DFT results

When PaPbKS4 [Imma] is calculated with r²SCAN+rVV10, the mean atomic volume is 30.9 A^3/atom. We ran rev-vdW-DF2 on Ga4SSeTe4 [R3m] and found that its calculated band gap is 0.00 eV. We ran r²SCAN+U+rVV10 on FeCdRb2Cl6 [C2/m] and found that its E_hull is 14 meV atom⁻¹ and its density ρ is 3.49 g/cm³. When ZrTiMo2N2 [Pm] is calculated with PET-OMat-S (machine-learned potential), the polycrystalline shear modulus in the Voigt-Reuss-Hill approximation is 98.55 GPa, the modulus of elasticity (Hill average) is 256.9 GPa, the Poisson's ratio (Hill) is 0.303, the polycrystalline longitudinal sound velocity is 6.760 km/s, the polycrystalline transverse sound velocity is 3.593 km/s and the θ_D from elastic constants is 508.2 K. We ran r²SCAN on a random solid solution of HfZrCuSb3 [P-4m2] and found that its mean atomic volume is 21.9 A^3/atom. We ran r²SCAN+rVV10 on C15H10O2 [P-1] and found that its electron m* at 14° relative to [111] is 3.4 m₀, its effective electron mass along a direction 17° from [010] is 22 m₀ and its electron m* at 30° relative to [10−1] is 36 m₀. We ran r²SCAN+rVV10 on PbLiRbS2 [C2/m] and found that its mean atomic volume is 28.2 A^3/atom. We ran r²SCAN on Pt2NiMo [Pmmm] and found that its ⟨q_Bader⟩(Mo) is 1.02 e, its ⟨q_Bader⟩(Ni) is 0.20 e and its ⟨q_Bader⟩(Pt) is -0.61 e. We ran r²SCAN+rVV10 on Y4CaSrS8 [R3m] and found that its mean atomic volume is 27.3 A^3/atom. When GaLi4 [R-3m] is calculated with r²SCAN, the width of the energy range where the principal components of Re ε differ in sign is 0.00 eV and the average imaginary part of the interband relative permittivity (800–2500 nm) is 34. When the (100) surface of Ga4V2Zr [I4/mmm] (2 Ga termination above ZrV2) is calculated with r²SCAN, the isotropic part of the surface stress tensor (positive for tension) is 2.8 N/m. When Ba3AgZn2 [P4/mmm] is calculated with r²SCAN, the electric field gradient V_zz at Ag is -2.47 ×10²¹ V/m², the (V_xx − V_yy)/V_zz at the Ag site is 0.00, the electric field gradient V_zz at Zn is 0.22 ×10²¹ V/m², the (V_xx − V_yy)/V_zz at the Zn site is 0.00, the Zn quadrupolar coupling constant C_Q (absolute value) is 0.647 MHz and the frequency of the uppermost Zn NQR line is 0.194 MHz. When a Se self-interstitial (Se_{i}) in Mg4TeSe3 [R3m] (at the defect's most favorable μ limit) is calculated with r²SCAN+rVV10 with HSE06 band edges (remark: further charges may be stable), the defect formation energy of the 0 charge state for E_F at the valence band edge is 2.19 eV, the defect formation energy of the -1 charge state for E_F at the valence band edge is 4.18 eV and the defect formation energy of the -2 charge state for E_F at the valence band edge is 6.23 eV. When TiTlK2Cl6 [P-1] is calculated with r²SCAN+U+rVV10, the hole effective mass along [1−1−1] is 3.3 m₀ and the hole effective mass along [1−11] is 3.6 m₀. We ran r²SCAN on Sc8O3N5 [R-3m] and found that its unscreened free-carrier plasma energy ħω_p is 5.38 eV, its lowest bare plasma energy over all polarisations is 5.22 eV, its ħω of the lowest plasmon is 2.26 eV, its transparency bandwidth above the plasmon resonance is 1.05 eV, its plasmonic figure of merit −ε′/ε″ at 633 nm is 2.1 and its solar absorptance of an opaque sample is 38 %. We ran GGA-PBEsol on a Cd-for-Al substitution (Cd_{Al}) in AlIn3AsSb3 [Pmm2] (site fraction 1/4) and found that its calculated highest occupied to lowest unoccupied eigenvalue gap is 0.000 eV. When Ag2SiSe3 [P21/c] is calculated with SevenNet-0 (machine-learned potential), the lowest optical-branch frequency at the BZ center (negative for an imaginary mode) is 22.37 1/cm. When IrFeMg2Ge2 [Ibam] is calculated with r²SCAN, the bare plasma frequency ω_pl is 1.64 eV, the Fermi velocity v_F (rms) is 3.00 ×10⁵ m/s, the λ × ρ_0 is 59.0 ×10⁻¹⁶ Ω m², the minimum unscreened plasma frequency is 1.33 eV, the maximum Drude plasma frequency is 1.90 eV and the product of resistivity and electron mean free path along the most favourable axis is 44.8 ×10⁻¹⁶ Ω m². We ran HSE on NaZnO3H3 [P42bc] and found that its calculated band gap is 5.22 eV. We ran MS0 on Zn3CdRh2 [Cmmm] and found that its formation energy per atom is -0.26 eV per atom. When La8GeAs3Te4 [R-3m] is calculated with r²SCAN+rVV10, the La 5d orbital occupancy per atom is 2.0, the La 4f orbital occupancy per atom is 0.2, the occupied La 4f band centre relative to E_F is -2.16 eV, the Ge 4s orbital occupancy per atom is 1.3, the occupied Ge 4s band centre relative to E_F is -7.73 eV and the Ge 4p orbital occupancy per atom is 3.0. We ran r²SCAN on GaZn5Au6 [Cmmm] and found that its volume-normalized absorption cross section of a small nanosphere in water (400–700 nm) is 13 μm²/μm³ and its volume-normalized absorption cross section of a small nanosphere in water (700–1350 nm) is 2.4 μm²/μm³. When Zn on Ga's site in beta-Ga2O3 [C2/m] (site 4i at 0.09 0 0.29) is calculated with r²SCAN with HSE06 band edges (remark: further charges may be stable), the number of unpaired electrons in the 0 charge state is 1 and the number of unpaired electrons in the -1 charge state is 0.00. We ran r²SCAN+U on Co5ZnBa6Si6O24 [P1] and found that its net magnetization is 0.056 T.